DFT results

Ti3Mn4Ge4 [Immm] by DFT (r2SCAN) => volume of the conventional unit cell 333.5 Å³, number of atoms in the cell 22, volume per atom 15.16 Å³
Si₆C₅Ge [P3m1] by r2SCAN+rVV10 => volume of the unit cell (12 atoms) 148.3 Å³
Ba₃SiO₅ (tribarium silicate) [I4/mcm] by DFT (r2SCAN) => unit-cell volume (36 atoms) 600.8 Å³, volume per atom 16.69 Å³
CuB2O4 [C2/c] by PET-OMat-S (machine-learned potential) (remark: not the ground state) => volume of the conventional unit cell (28 atoms) 232.1 Å³
palladium silicide Pd₅Si [Cmcm] by DFT (r2SCAN) => conventional cell volume 350.4 Å³, number of formula units Z 4
Bi₂Sb₂S₃ [R3̄m] by rVV10 => unit-cell volume (hexagonal axes) 598.4 Å³, number of atoms in the cell 21
Sc2AsBi [P4/mmm] by MS2 => unit cell volume 94.29 Å³, number of atoms in the cell 4
cadmium mercury zinc sulfide Cd₂Hg₂ZnS₅ [I4̄m2] by DFT-PBEsol => conventional cell volume 474.9 Å³, number of formula units Z 2
CsBH2F2 [Imm2] by SevenNet-l3i5 (machine-learned potential) => unit cell volume (Z = 2) 221.8 Å³
Pt-Al compound PtAl₄ [Ccce] by revTPSS => unit cell volume (20 atoms) 345.5 Å³
corundum-type diindium trioxide [R3̄c] by PBEsol+D3(BJ) => volume of the unit cell (hexagonal axes, Z = 6) 384.8 Å³
gallium bismuth chloride Ga₂BiCl [P6̄m2] by rev-vdW-DF2 => volume of the conventional unit cell (Z = 2) 234.8 Å³
titanium niobium nitride TiNbN₂ [P4/mmm] by DFT (LDA) => cell volume V (4 atoms) 39.12 Å³
LaCoF6 [P42/mcm] by PBE+U => volume of the unit cell (16 atoms) 218.4 Å³
hafnium tin oxide Hf₃Sn₃O₂ [P6̄2m] by MACE-MPA-0 (machine-learned potential) => unit-cell volume (Z = 1) 160.4 Å³
niobium molybdenum oxide NbMo₃O₈ [P1] by DFT (r2SCAN) => unit cell volume (Z = 1) 134.3 Å³
IrSeBr [Pmmn] by MACE-MPA-0+D3(BJ) (machine-learned potential) (remark: doubtful: it relaxed to a cell whose proportions differ from the given one's by over 8%) => unit cell volume 136.7 Å³, number of atoms in the cell 6
GeSSe [P3m1] by PET-MAD-S 1.6+D3(BJ) (machine-learned potential) => volume of the conventional unit cell (3 atoms) 63.40 Å³
Ba-Ir-Ni compound BaIr₂Ni [R3m] by hybrid DFT (HSE06) => conventional cell volume (hexagonal axes) 267.4 Å³, number of formula units Z 3, volume per atom 22.28 Å³
Ti6Pt7Ge5Sb2 [P1] by DFT (r2SCAN) => volume of the unit cell 378.4 Å³, number of atoms in the cell 20
KCoC₄O₄ [I4̄] by hybrid DFT (HSE06) => conventional cell volume (20 atoms) 360.8 Å³
Na₉Ag₃BiNb₃O₁₆ [R3m] by r2SCANh => cell volume V (hexagonal axes) 1220 Å³, number of formula units Z 3
Cd2SSe [R3m] by PBE+D3(BJ) => volume of the unit cell (hexagonal axes) 322.9 Å³, number of formula units Z 3
barium aluminum zirconium oxide BaAl₂ZrO₆ [I4/mmm] by DFT (r2SCAN) => unit cell volume 423.6 Å³, number of formula units Z 4, volume per atom 10.59 Å³